First-principles data

## Ba2CaCu2ZnO6 in P4/mmm
r²SCAN results
unit cell volume: 185.6 Å³
number of atoms in the cell: 12

## NbNiGe (niobium nickel germanide) in I4/mmm
optB86b-vdW results
unit cell volume: 173.7 Å³
number of formula units Z: 4
volume per atom: 14.48 Å³

## Zn4Bi3Sb (zinc bismuth antimonide) in P-6m2
MACE-MPA-0 (machine-learned potential) results
unit cell volume (Z = 1): 197.5 Å³
volume per atom: 24.69 Å³

## Ta7V intermetallic in Pmmm
r²SCAN results
unit cell volume: 140.4 Å³
number of formula units Z: 1
volume per atom: 17.55 Å³

## Ga2Al3Sb5 (gallium aluminum antimonide) in Cm
HSE results
unit cell volume (20 atoms): 584.2 Å³
volume per atom: 29.21 Å³

## LaCuPb intermetallic in P63mc
optPBE-vdW results
unit cell volume (Z = 2): 156.2 Å³

## Zr2WHfSi4 (zirconium tungsten hafnium silicide) in Pm
r²SCAN results
unit cell volume: 131.3 Å³
number of atoms in the cell: 8
volume per atom: 16.42 Å³

## MgCdZnSe3 in P3m1
r²SCAN results
unit cell volume (Z = 1): 155.0 Å³

## Ba2Pd2Si in Fdd2
r²SCAN results
unit cell volume: 1036 Å³
number of atoms in the cell: 40

## TaCuGaAl intermetallic in Pmmm
LDA results
unit cell volume: 56.50 Å³
number of formula units Z: 1

## wolframite-type nickel molybdate
SevenNet-l3i5 (machine-learned potential) results
unit cell volume: 133.3 Å³
number of formula units Z: 2

## YScO3 in P63/mmc
PET-MAD-S 1.6 (machine-learned potential) results
unit cell volume (10 atoms): 135.0 Å³